DFT results

With r2SCAN meta-GGA, we obtain for Y4MgZn2Ga (R-3m) an unscreened Drude plasma energy of 3.25 eV, a smallest principal value of unscreened ħω_p of 3.17 eV, a lowest volume plasmon energy Ep of 12.84 eV, a solar absorptivity of the opaque material of 48 %, a daylight transmittance of a 10 nm film of 21 % and a width of the hyperbolic frequency range of 0.00 eV. Calculations on Rb2SnI2Cl2 (I4/mmm) with r2SCAN+rVV10 yield an average Bader volume per Rb atom of 31.1 Å^3, an average Bader volume per Sn atom of 21.5 Å^3, an average Bader volume per I atom of 60.9 Å^3 and an average Bader volume per Cl atom of 32.9 Å^3. Calculations on Rb2ReCl6 (Fm-3m) with DFT (PBEsol) (remark: not the ground state) yield a highest spin moment of any atom of 1.915 Bohr magnetons. With HSE06 hybrid DFT, we obtain for KCuHfF7 (Cmcm) a calculated Eg^dir of 5.02 eV and a calculated Eg (with SOC) of 5.01 eV. Calculations on ordered GeSe0.5S0.5 (R3m) (temperature: 300 K) with r2SCAN+rVV10 yield a frequency below which phonons contribute 50% of κL of 65 cm^-1 and a frequency below which phonons contribute 90% of κL of 109 cm^-1. Calculations on BaLaZrN3 (P21/m) (temperature: 600 K) with r2SCAN meta-GGA yield a median mean free path of heat carriers of 9.5 nm, a thermal-conductivity-weighted median phonon group velocity of 2.5 km s⁻¹ and a median relaxation time of heat-carrying phonons of 3.4 ps. Calculations on GdCuO2 (R-3m) with HSE06 hybrid DFT yield a calculated Eg^dir of 3.99 eV. With r2SCAN meta-GGA, we obtain for Cu2MnHfS4 (I-42m) an energy above the hull (EAH) of 62 meV/atom, a cohesive energy (E_coh) of 4.64 eV atom⁻¹, a mass per unit volume of 5.03 g/cc and a heat of formation with spin-orbit effects included of -0.986 eV atom⁻¹. Calculations on Sm2Rh6BC (Fm-3m) with PBEsol+U (remark: doubtful: the cells may be in different spin or electronic states, so their differences needn't come from the stated change) yield a total magnetic moment per atom of 1.0 μ_B/atom. Calculations on CaAu2ZnAl2 (P-3m1) with r2SCAN meta-GGA yield a ρλ figure of merit along the worst transport axis of 41.6 ×10⁻¹⁶ Ω m². Calculations on chalcopyrite LiGaTe2 (I-42d) with HSE06 hybrid DFT yield a calculated Eg^dir of 2.56 eV. In experiments on it, the band gap is 2.31 eV (chalcopyrite). With r2SCAN+rVV10, we obtain for Y3Sb2S (Immm) an average Y Bader charge of 1.74 e, an average Sb Bader charge of -1.81 e and an average S Bader charge of -1.60 e.